Q: What does r²SCAN give for BaLaMg2Rh in P4/mmm?
A: The elastic stiffness C11 is 73.8 GPa, the elastic stiffness C12 is 7.1 GPa, the elastic stiffness C13 is 21.7 GPa, the elastic stiffness C33 is 133 GPa, the elastic stiffness C44 is 18.2 GPa and the elastic stiffness C66 is 10.0 GPa.

Task: estimate the r²SCAN+U result for Ni2PdTiO6 in R3.
Answer: elastic stiffness C11 335 GPa, elastic stiffness C12 153 GPa, elastic stiffness C13 157 GPa, elastic stiffness C33 294 GPa, elastic stiffness C44 105 GPa and elastic stiffness C14 -4.7 GPa

Q: What does r²SCAN give for CaNi4P2 in P4_2/mnm?
A: The elastic stiffness C11 is 237 GPa, the elastic stiffness C12 is 110 GPa, the elastic stiffness C13 is 130 GPa, the elastic stiffness C33 is 261 GPa, the elastic stiffness C44 is 101 GPa and the elastic stiffness C66 is 95.5 GPa.

Task: estimate the r²SCAN result for SrPO3F in P21/c.
Answer: elastic stiffness C46 -9.5 GPa